formula & symmetry & functional & result \\
\hline
C10H8N6Se2Zn & Cmce & r2SCAN+rVV10 & calculated band gap energy E$_{g}$ of the free-standing monolayer 2.05 eV; calculated E$_{g}$,dir (monolayer) 2.10 eV \\
Pt$_{2}$Cu$_{3}$Zn$_{4}$ & #12 & DFT (r2SCAN) & closest Cu–Zn contact distance 2.57 Å; closest Pt–Zn contact distance 2.61 Å \\